- RuNaK2F6 (P2_1/c, No. 14): DFT (r2SCAN) mean on-site interatomic force constant (IFC) for K 33 N/m, mean on-site interatomic force constant (IFC) for Na 82 N/m, mean on-site interatomic force constant (IFC) for Ru 570 N/m, mean on-site interatomic force constant (IFC) for F 114 N/m
- LiIO4 (P21/c): DFT (r2SCAN) mean on-site interatomic force constant (IFC) for Li 45 N/m, mean on-site interatomic force constant (IFC) for I 1003 N/m, mean on-site interatomic force constant (IFC) for O 244 N/m
- Sr2Pd3O8 (C2/m): DFT (r2SCAN) mean on-site interatomic force constant (IFC) for Sr 133 N/m, mean on-site interatomic force constant (IFC) for Pd 564 N/m, mean on-site interatomic force constant (IFC) for O 209 N/m
- VAsO4 (P2_1/c, No. 14): DFT (r2SCAN) mean on-site interatomic force constant (IFC) for V 286 N/m, mean on-site interatomic force constant (IFC) for As 726 N/m, mean on-site interatomic force constant (IFC) for O 268 N/m